{"formula": "Mn2Pd12BiSb", "sg": "No. 139", "xc": "DFT (r2SCAN)", "unit cell volume [Å³]": 506.9, "number of formula units Z": 2}
{"formula": "TaSi3C4", "sg": "P3m1", "xc": "DFT (r2SCAN)", "unit cell volume [Å³]": 90.40, "number of atoms in the cell": 8}
{"formula": "Sr2ZnF6", "sg": "R-3", "xc": "DFT (r2SCAN)", "unit cell volume (hexagonal axes) [Å³]": 380.7, "number of formula units Z": 3}
{"formula": "NiCuAs", "sg": "No. 129", "xc": "GAM", "unit cell volume [Å³]": 82.40, "number of atoms in the cell": 6}